DFT results

crystal, symmetry, theory, net moment [μB per atom]
Ca2MgFeSi4O12, C2, r2SCAN+U, 0.00